DFT results

At the r2SCAN+rVV10 level, Rb₃VTe₃Se in R3m shows an effective mass of electrons of 1.40 m0.

At the r2SCAN+rVV10 level, C₁₁H₁₁NO₄S in P1̄ shows an effective mass of electrons of 6.50 m0.

According to DFT-PBEsol, rhombohedral BiFeO₃ in R3c (remark: doubtful) has an effective mass of electrons of 4.48 m0.

According to r2SCAN+rVV10, C₁₇H₁₉NO₃ in P2₁ has an effective mass of electrons of 24.00 m0.

At the DFT-r2SCAN level, Mg₂Al₃TiS₈ in R3̄m shows an effective mass of electrons of 1.60 m0.

At the r2SCAN+rVV10 level, Mg₂AuAlSe₄ in I4̄2m shows an effective mass of electrons of 0.18 m0.

According to rMGGAC, 4H-SiC in P63mc (+1.2% shear strain between [1-100] and [0001]) (remark: doubtful) has an effective mass of electrons of 0.35 m0. In the lab, unstrained SiC (4H, P63mc) shows an electron mass of 0.4 m_e (per valley with 3 valleys, used for Richardson constant on (0001)).

According to DFT-r2SCAN, YMnInS₃ in Cmcm has an effective mass of electrons of 3.50 m0.